We ran PBEsol+DMFT on TiAg [Pmma] (ε_biax = +2.4% in the (010) plane) and found that its electronic heat capacity coefficient γ is 11.528 mJ/(mol K²). We ran PBEsol+DMFT on BaNi2Si [Pmmn] and found that its electronic heat capacity coefficient γ is 4.948 mJ/(mol K²). We ran PBEsol+DMFT on Ru2HfGe2 [I4/mmm] and found that its electronic heat capacity coefficient γ is 4.070 mJ/(mol K²). When RhGaSn3 [C2/m] is calculated with DFT (r2SCAN), the energy above hull is 122 meV/atom, the cohesive energy is 3.79 eV/atom, the states at Fermi level is 0.34 per eV per atom, the unenhanced Sommerfeld coefficient is 4.00 mJ/(mol K²), the density is 7.91 g/cm³ and the formation energy with spin-orbit coupling is -0.174 eV/atom.